DFT results

[HSE06] AgBaLaS₃ (Cmcm, orthorhombic): electronic permittivity = 5.52, refractive index = 2.35, birefringence = 0.141, reflectance below the gap = 0.162, electronic polarisability = 22.3 Å³ per formula unit
[r²SCAN+rVV10 with HSE06 band edges] SnO₂ (101) (P4₂/mnm) grown on HfSiO₄ (110) (I4₁/amd): valence offset (film less substrate) = 0.31 eV, conduction offset (film less substrate) = -4.12 eV